CsRbSn2O3 (space group #166), phosphorus-for-oxygen substitution (P(O)), 1 out of 12 by r²SCAN (remark: doubtful) → total magnetic moment per cell 0.333 Bohr magnetons, largest local spin magnetic moment μ_spin 0.154 Bohr magnetons
NaCuMg2F8 (space group #65) by r²SCAN → hull distance 37 meV/atom, cohesion energy 4.24 eV per atom, ρ_calc 3.50 g/cc
RbTlNb2Mo2O12 (space group #160) by r²SCAN → magnetization M 0.00 μ_B/atom
MnRhAs2 (space group #164) by r²SCAN → 11 component of the elastic stiffness tensor in Voigt notation 161 GPa, 12 component of the elastic stiffness tensor in Voigt notation 84.5 GPa, 13 component of the elastic stiffness tensor in Voigt notation 77.3 GPa, 33 component of the elastic stiffness tensor in Voigt notation 177 GPa, 44 component of the elastic stiffness tensor in Voigt notation 60.3 GPa, 14 component of the elastic stiffness tensor in Voigt notation 9.2 GPa
Ca3AlP3 (space group #62), antisite aluminum on the calcium sublattice (Al(Ca)), Wyckoff position 4c at (0.27, 0.25, 0.29), growth conditions giving the defect its lowest formation energy by r²SCAN with HSE06 band edges → E_f(q = +1, E_F = E_VBM) 0.14 eV, E_f(q = 0, E_F = E_VBM) 1.68 eV
CaGeVO5 (space group #15) by r²SCAN+U (remark: elastically unstable) → 46 component of the elastic stiffness tensor in Voigt notation 43.6 GPa
Rb4ScNp3S8 (space group #166) by r²SCAN+rVV10 → volume per atom 27.5 A^3/atom
marcasite-type RuTe2 (space group Pnnm) by r²SCAN → 11 component of the elastic stiffness tensor in Voigt notation 184 GPa, 12 component of the elastic stiffness tensor in Voigt notation 58.3 GPa, 13 component of the elastic stiffness tensor in Voigt notation 85.0 GPa, 22 component of the elastic stiffness tensor in Voigt notation 257 GPa, 23 component of the elastic stiffness tensor in Voigt notation 49.0 GPa, 33 component of the elastic stiffness tensor in Voigt notation 209 GPa
Hf4GaC2Se (space group #187) by r²SCAN → ⟨q_Bader⟩(Hf) 1.74 e, ⟨q_Bader⟩(Ga) -1.09 e, ⟨q_Bader⟩(C) -2.29 e, ⟨q_Bader⟩(Se) -1.31 e
TiNbZn4 (space group #47) by r²SCAN → N(E_F) 0.51 per eV per atom
YGe3 (space group Cmcm), +0.8% biaxial strain in the (010) plane by AM05 → density of states within about 0.2 eV of the Fermi energy 0.323 states/eV per atom
La6IrSe3S2 (space group #12) by r²SCAN+rVV10 → ε″ (interband, 0.5 eV) 55, ε″ (interband, 0.75 eV) 30, ε″ (interband, 1 eV) 20, ε″ (interband, 1.25 eV) 7.9, ε″ (interband, 1.5 eV) 6.9, ε″ (interband, 2 eV) 2.7
Li4EuN2 (space group I41/amd) by r²SCAN → N(E_F) 0.11 per eV per atom
Be4Se3O (space group #215), +1% axial strain in the [110] direction by r²SCAN → calculated direct band gap 2.152 eV
Mn2Al13 (space group #2) by r²SCAN → 45 component of the elastic stiffness tensor in Voigt notation 3.4 GPa, 46 component of the elastic stiffness tensor in Voigt notation 6.0 GPa, 56 component of the elastic stiffness tensor in Voigt notation 6.0 GPa
Cr2RhWO8 (space group Cmmm) by r²SCAN+SOC → magnetocrystalline anisotropy energy per unit volume 0.56 MJ/m³, anisotropy energy E_ani 0.22 meV per magnetic atom
Ti2InN MAX phase, cadmium-for-indium substitution (Cd(In)), 1 out of 8 by HSE → energy of substitution 0.20 eV
non-crystalline indium-gallium-zinc-oxygen (16.7 at.% In, 16.7 at.% Ga, 8.3 at.% Zn and 58.3 at.% O) by r²SCAN+rVV10 (remark: a learned potential made the glass; this method failed its lab check; its conductivities tend to be low) → κ_AF(600 K) 0.888 W/mK
La4Pt3Au (space group #25) by r²SCAN → number of 5d electrons per lanthanum atom in filled states 2.1, barycentre of the filled part of the La 5d band referenced to the Fermi energy -2.56 eV, number of 4f electrons per lanthanum atom in filled states 0.2, barycentre of the filled part of the La 4f band referenced to the Fermi energy -2.42 eV, number of 5d electrons per platinum atom in filled states 8.9, barycentre of the filled part of the Pt 5d band referenced to the Fermi energy -3.32 eV
HgBeSe2 (space group #33), nickel-for-mercury substitution (Ni(Hg)) by r²SCAN with HSE06 band edges (remark: further charges may be stable) → ZPL (h⁺ capture at q = -1) 1.51 eV, E_rel (h⁺ capture at q = -1) 0.23 eV, mean phonon energy ħω for hole capture at q = -1 32 meV, lower bound on the Huang–Rhys factor S for hole capture in charge state -1 7.3, classical barrier for nonradiative hole capture in charge state -1 1.74 eV, emission maximum assuming radiative hole capture by a center of charge -1 1.27 eV
Pd8SnGe2 (space group #71) by r²SCAN → intraband plasma frequency 4.73 eV, square root of the mean-square Fermi velocity 7.00 ×10⁵ m/s, bulk resistivity × electron mean free path 15.9 ×10⁻¹⁶ Ω m², lowest plasma frequency ω_p 4.02 eV, maximum Drude plasma frequency 5.24 eV, ρλ product along the best axis 13.0 ×10⁻¹⁶ Ω m²
NiCoGeO4 (space group #91) by r²SCAN+U → avg. Bader vol. (Ni) 8.7 Å³, avg. Bader vol. (Co) 11.2 Å³, avg. Bader vol. (Ge) 6.1 Å³, avg. Bader vol. (O) 11.5 Å³
TaMnRu2 (space group #225) by r²SCAN → calculated band-gap energy 0.00 eV
CoNi2Ga2Ge (space group #63) by r²SCAN → magnetization M 0.00 μ_B/atom